Simulation summary

crystal	space group	method	elastic constant C11 [GPa]	elastic constant C12 [GPa]	elastic constant C13 [GPa]	elastic constant C33 [GPa]	elastic constant C44 [GPa]
Nb4C2PS	P-6m2	r2SCAN	351	110	163	367	145